Task: estimate the r2SCAN meta-GGA result for TiWB2 (Amm2).
Answer: magnetic moment per formula unit 0.00 μB